First-principles data

monoclinic HfNO$_{13}$Sc$_3$Si$_4$ (space group #12) was studied in DFT-r2SCAN, where its unit cell volume (88 atoms) equals 1023 Å³. Within DFT-r2SCAN, tetragonal HfSeSi (space group #129) is found to have a unit cell volume (6 atoms) of 115.2 Å³. RhCu3 (space group Pmm2) was studied in optB88-vdW, where its unit cell volume equals 50.53 Å³ and its number of formula units Z equals 1. AsN9 (space group R-3) was studied in r2SCAN+D3(BJ), where its unit cell volume (hexagonal axes) equals 870.1 Å³ and its number of atoms in the cell equals 60.